Compound & Space group & Case & Method & Remark & Result \\
\hline
hexagonal MoZrN$_{2}$ & P6$_{3}$/mmc & temperature: 300 & Boltzmann equation in r2SCAN & without scattering by electrons; metallic, and in good metals electrons carry most of the heat; the lattice part leaves out scattering by electrons, so may be too high & mean lattice thermal conductivity in r2SCAN at 300 K 23.88 W/(m K); lattice thermal conductivity in its worst direction at 300 K by the Boltzmann equation in r2SCAN 11.39 W/(m K); ratio of the best direction's lattice thermal conductivity to the worst's at 300 K by the Boltzmann equation in r2SCAN 2.64 \\
tetragonal TiLi$_{2}$K$_{2}$S$_{4}$ & P4$_{2}$/mcm & - & r²SCAN & - & electron mass (in the ab plane) 2.7 m_e; electron mass (along c) 2.1 m_e \\
YAlSi & P4/nmm & - & rev-vdW-DF2 & - & calculated band gap 0.0 eV \\
monoclinic Nb$_{2}$Sc$_{2}$O$_{7}$ & C2/m & - & r²SCAN & - & mean distance from Nb to its 4 nearest neighbours 1.946 Å \\
PbNi(SO4)2 & C2/m & - & r2SCAN+U & - & field gradient Vzz (Pb) -19.5 ×10²¹ V/m²; field gradient's asymmetry (Pb) 0.16; field gradient Vzz (Ni) -1.84 ×10²¹ V/m²; field gradient's asymmetry (Ni) 0.15; quadrupole coupling size (Ni) 7.21 MHz; highest NQR line (Ni) 3.62 MHz \\
cubic PdSr$_{2}$ & Fm$\bar{3}$m & - & GGA-PBEsol & doubtful: differences from other cells or methods may come from unequal k-meshes, smearings or other settings & mean linear thermal expansion coefficient at 300 K 18.58 10⁻⁶/K; mean Grüneisen parameter at 300 K 1.382 \\
triclinic C$_{6}$H$_{9}$ClN$_{4}$O$_{5}$ & P$\bar{1}$ & - & r2SCAN+rVV10 shifted to the HSE06 gap & - & refractive index at 589 nm (at 33° from b) 1.54; refractive index at 589 nm (at 37° from c) 1.79; refractive index at 589 nm (at 50° from a) 1.88 \\
orthorhombic carbon diselenide (CSe$_{2}$) & Cmce & - & HSE06+BSE & - & binding energy of the lowest direct exciton 2.093 eV \\